DFT results

crystal; symmetry; theory; estimated energy of the first Ce³⁺ 4f–5d absorption band [eV]
ScGdRb2O4; No. 162; r2SCAN+U ΔSCF, scaled to measurement; 2.00